{"formula": "monoclinic C2H4N2NiO4", "sg": "P21/c", "xc": "HSE06", "remark": "not the ground state", "net magnetic moment [μB/formula unit]": 2.00}
{"formula": "triclinic Cu2TlBr8", "sg": "P-1", "xc": "r2SCAN+rVV10", "magnetic moment [μB per formula unit]": 0.00}